Simulation summary

| Compound | Space group | Case | Theory | Electron-phonon resistivity at 77 K in the Ziman approximation [μΩ cm] |
|---|---|---|---|---|
| TiW2Tc | Pmma | spin-orbit: if heavy | the Boltzmann equation for a metal (r2SCAN, scaled by Ziman's formula, with PBEsol's spin-orbit correction) | 0.87 |